KPaTeO6 (P-31c) / HSE / computed energy gap 4.5 eV
ordered Zr0.25Ti0.75S2 (R-3m, rhombohedral) / HSE03 / computed energy gap 0.6 eV
Rh2SnSb (Pmc21, orthorhombic) / r²SCAN / computed energy gap 0.0 eV
HfZrIBr3Cl2 (P1, triclinic) / HSE06+D3(BJ) (remark: doubtful: the cells may differ in a second way, such as a distortion that only some of them made, so their differences needn't come from the stated change) / computed energy gap 0.8 eV
Mg3PtPd2Ga3 (10-10) (P-62m, hexagonal), thickness t = 18.0 Å / GGA-PBEsol / computed energy gap 0.0 eV
Ta2MoCO2 (Pm, monoclinic), constrained to the Ta2MoCN2 lattice / HISS / computed energy gap 0.0 eV
Al2SiS (I-42d, tetragonal) / DD-RSH-CAM / computed energy gap 1.7 eV
Mg8Au2Ga (Immm, orthorhombic) / r²SCAN / computed energy gap 0.0 eV
Zn2InSb2 (I4/mmm, tetragonal), +1.2% biaxial strain parallel to (110) / HSE / computed energy gap 0.0 eV
PdGaIn4 (P4/mmm, tetragonal) / HSE / computed energy gap 0.0 eV
Al2GeSe (I-42d) / GW (G₀W₀@r2SCAN) / computed energy gap 2.1 eV
Rb2SnCl2F2 (I4/mmm) / HSE / computed energy gap 3.2 eV